DFT results

NaCa7Ni15O20(PO6)(O2)7 in Pm, #6 by r2SCAN+U → cell volume V 833.9 Å³, number of atoms in the cell 64, volume per atom 13.03 Å³
YScAl2N4 in Pmm2 by PET-MAD-S 1.6 (machine-learned potential) → cell volume V 85.96 Å³, number of atoms in the cell 8
Tc3Pd4 in P63/m, #176 by r²SCAN → cell volume V (Z = 2) 203.1 Å³
KTlGeTe5 in I4/mcm, #140 by r2SCAN+rVV10 → cell volume V 1050 Å³, number of formula units Z 4, volume per atom 32.81 Å³